Calculated properties

MACE-MPA-0+D3(BJ) (machine-learned potential) run on InGaSe2 (P3m1) finished: unit cell volume (8 atoms) = 218.7 Å³
MS2 run on SnO2 (tin dioxide) (C222_1) finished: unit-cell volume = 540.9 Å³, number of atoms in the cell = 24
DFT (r2SCAN) run on AgAuF2 (R-3m) finished: cell volume (hexagonal axes) = 184.2 Å³, number of atoms in the cell = 12, volume per atom = 15.35 Å³
DFT (r2SCAN) run on SrGe(BO3)2 (P2_1/c) finished: unit cell volume (40 atoms) = 432.8 Å³
DFT (r2SCAN) run on CaPdH2 (P4/mmm) finished: cell volume V (Z = 1) = 48.20 Å³
DFT (r2SCAN) run on TaNbCo4 (F-43m) finished: unit cell volume = 309.8 Å³, number of formula units Z = 4
r2SCAN+rVV10 run on Sc2ZrTe4 (Cmmm) finished: unit cell volume = 387.7 Å³, number of atoms in the cell = 14, volume per atom = 27.69 Å³
DFT (r2SCAN) run on Ra3Y2O5Cl2 (I4/mmm) finished: volume of the unit cell = 509.3 Å³, number of atoms in the cell = 24, volume per atom = 21.22 Å³
hybrid DFT (HSE06) run on SrSe3 (Pc) finished: volume of the unit cell (Z = 2) = 233.7 Å³
hybrid DFT (HSE06) run on TiNF (titanium nitride fluoride) (Imma) finished: volume of the unit cell (Z = 4) = 151.1 Å³
hybrid DFT (HSE06) run on Cs2Ni3Se4 (Fmmm) finished: unit cell volume = 999.4 Å³, number of formula units Z = 4
DFT-PBEsol run on Zn2SSe (P-4m2) finished: unit-cell volume = 82.78 Å³, number of formula units Z = 1, volume per atom = 20.70 Å³
DFT-PBEsol run on rutile germanium dioxide (P4_2/mnm) finished: cell volume V = 56.36 Å³, number of atoms in the cell = 6
PET-OMat-S (machine-learned potential) run on Ga4P3As (Cm) finished: cell volume V = 345.2 Å³, number of atoms in the cell = 16
MACE-MPA-0 (machine-learned potential) run on Nb4W2Mo3 (P-3m1) finished: conventional cell volume = 151.4 Å³, number of formula units Z = 1
DFT (r2SCAN) run on K3SrF5 (Cm) finished: volume of the unit cell (18 atoms) = 364.1 Å³
DFT (r2SCAN) run on Ta3W2Mo4 (P-3m1) finished: unit-cell volume = 147.1 Å³, number of formula units Z = 1
r2SCAN+rVV10 run on Cs2PaCl6 (cesium hexachloroprotactinate(IV)) (Fm-3m) finished: conventional cell volume = 1175 Å³, number of formula units Z = 4
r2SCAN+U+rVV10 run on MnSn2O2Br2 (C2/m) finished: unit-cell volume = 298.9 Å³, number of atoms in the cell = 14
DFT (r2SCAN) run on PbSnSbCl (R3m) finished: unit cell volume (hexagonal axes, Z = 3) = 375.9 Å³
DFT-PBEsol run on Co2AlGe (Fm-3m) finished: cell volume = 182.6 Å³, number of formula units Z = 4
DFT (r2SCAN) run on ThNiC (P42/mmc) finished: volume of the unit cell = 100.0 Å³, number of atoms in the cell = 6
DFT (r2SCAN) run on thortveitite-type cadmium pyrovanadate finished: unit cell volume = 312.7 Å³, number of formula units Z = 2, volume per atom = 14.22 Å³
r2SCAN+D3(BJ) run on fluorite cadmium fluoride (Fm-3m) finished: unit cell volume = 156.5 Å³, number of atoms in the cell = 12
r2SCAN+D4 run on MgZn4SSe4 (I-4m2) finished: unit-cell volume = 449.9 Å³, number of formula units Z = 2, volume per atom = 22.49 Å³
optB88-vdW run on GaAl2Sb2As (P3m1) finished: conventional cell volume (6 atoms) = 171.4 Å³
PET-OMat-S (machine-learned potential) run on Au2Ag2In (P3m1) finished: volume of the conventional unit cell = 191.6 Å³, number of atoms in the cell = 10
hybrid DFT (HSE06) run on Cs2MgGe4 (Imm2) finished: cell volume (Z = 2) = 585.9 Å³
DFT (r2SCAN) run on BaPtSn (P-6m2) finished: volume of the unit cell = 90.48 Å³, number of formula units Z = 1, volume per atom = 30.16 Å³
hybrid DFT (HSE06) run on BaSrHfS4 (Cmmm) finished: cell volume V = 747.6 Å³, number of atoms in the cell = 28
DFT (r2SCAN) run on NbAs (niobium arsenide) (I4_1md) finished: conventional cell volume = 140.6 Å³, number of atoms in the cell = 8
MACE-MPA-0+D3(BJ) (machine-learned potential) run on trigonal selenium (P3_221) (remark: doubtful: it relaxed to a cell whose proportions differ from the given one's by over 8%) finished: conventional cell volume = 86.17 Å³, number of atoms in the cell = 3